Calculated properties

With r2SCAN, we obtain for AlPdTiZn (space group #216) an elastic modulus c$_{11}$ of 161 GPa, an elastic modulus c$_{12}$ of 139 GPa and an elastic modulus c$_{44}$ of 87.0 GPa.

Calculations on YNbB4 (space group P6/mmm) with r2SCAN yield an elastic modulus c$_{11}$ of 539 GPa, an elastic modulus c$_{12}$ of 38.7 GPa, an elastic modulus c$_{13}$ of 113 GPa, an elastic modulus c$_{33}$ of 416 GPa and an elastic modulus c$_{44}$ of 231 GPa.

Calculations on C$_7$H$_5$ONS (space group #4) with r2SCAN+rVV10 yield an elastic modulus c$_{11}$ of 13.7 GPa, an elastic modulus c$_{12}$ of 7.2 GPa, an elastic modulus c$_{13}$ of 12.2 GPa, an elastic modulus c$_{22}$ of 29.6 GPa, an elastic modulus c$_{23}$ of 5.2 GPa and an elastic modulus c$_{33}$ of 23.6 GPa.

With r2SCAN+rVV10, we obtain for Al$_2$As$_4$Ba$_2$Ca (space group #12) an elastic modulus c$_{46}$ of 2.9 GPa.

Calculations on C$_6$H$_9$N$_5$O$_4$ (space group #2) with r2SCAN+rVV10 yield an elastic modulus c$_{24}$ of 7.8 GPa, an elastic modulus c$_{25}$ of 1.2 GPa, an elastic modulus c$_{26}$ of 3.8 GPa, an elastic modulus c$_{34}$ of 0.6 GPa, an elastic modulus c$_{35}$ of -7.9 GPa and an elastic modulus c$_{36}$ of 1.1 GPa.

With r2SCAN, we obtain for Ag$_2$GeS$_3$ (space group #36) an elastic modulus c$_{44}$ of 12.3 GPa, an elastic modulus c$_{55}$ of 14.2 GPa and an elastic modulus c$_{66}$ of 13.7 GPa.

Calculations on AlBBaO$_4$ (space group #8) with r2SCAN (remark: elastically unstable) yield an elastic modulus c$_{11}$ of 186 GPa, an elastic modulus c$_{12}$ of 72.1 GPa, an elastic modulus c$_{13}$ of 47.1 GPa, an elastic modulus c$_{22}$ of 254 GPa, an elastic modulus c$_{23}$ of 68.6 GPa and an elastic modulus c$_{33}$ of 190 GPa.

With r2SCAN, we obtain for Cu$_4$K$_2$Se$_9$Y$_4$ (space group #12) an elastic modulus c$_{44}$ of 26.2 GPa, an elastic modulus c$_{55}$ of 26.6 GPa, an elastic modulus c$_{66}$ of 33.6 GPa, an elastic modulus c$_{15}$ of 4.7 GPa, an elastic modulus c$_{25}$ of 0.7 GPa and an elastic modulus c$_{35}$ of -2.2 GPa.

Calculations on P$_4$PtSi$_4$ (space group #1) with r2SCAN yield an elastic modulus c$_{45}$ of 2.4 GPa, an elastic modulus c$_{46}$ of -1.9 GPa and an elastic modulus c$_{56}$ of -4.9 GPa.

With r2SCAN, we obtain for Sb$_2$ScZn (space group #8) an elastic modulus c$_{46}$ of -2.8 GPa.

Calculations on Zr4CuZn (space group P4/mmm) with r2SCAN yield an elastic modulus c$_{11}$ of 167 GPa, an elastic modulus c$_{12}$ of 68.8 GPa, an elastic modulus c$_{13}$ of 92.9 GPa, an elastic modulus c$_{33}$ of 133 GPa, an elastic modulus c$_{44}$ of 66.5 GPa and an elastic modulus c$_{66}$ of 33.6 GPa.

Calculations on K5H3S5O14 (space group C2/m) with r2SCAN yield an elastic modulus c$_{46}$ of 2.5 GPa.

With r2SCAN, we obtain for Ba$_2$F$_6$ORh (space group #9) an elastic modulus c$_{44}$ of 32.7 GPa, an elastic modulus c$_{55}$ of 35.2 GPa, an elastic modulus c$_{66}$ of 29.8 GPa, an elastic modulus c$_{15}$ of -15.5 GPa, an elastic modulus c$_{25}$ of 3.3 GPa and an elastic modulus c$_{35}$ of -16.4 GPa.

Calculations on Na2TiO3 (space group C2/c) with r2SCAN yield an elastic modulus c$_{46}$ of -14.9 GPa.

Calculations on La$_2$Pt$_3$Si (space group #25) with r2SCAN yield an elastic modulus c$_{11}$ of 113 GPa, an elastic modulus c$_{12}$ of 88.7 GPa, an elastic modulus c$_{13}$ of 75.7 GPa, an elastic modulus c$_{22}$ of 174 GPa, an elastic modulus c$_{23}$ of 128 GPa and an elastic modulus c$_{33}$ of 186 GPa.

With r2SCAN, we obtain for Ta$_5$TiW$_6$ (space group #71) an elastic modulus c$_{11}$ of 337 GPa, an elastic modulus c$_{12}$ of 194 GPa, an elastic modulus c$_{13}$ of 210 GPa, an elastic modulus c$_{22}$ of 355 GPa, an elastic modulus c$_{23}$ of 192 GPa and an elastic modulus c$_{33}$ of 337 GPa.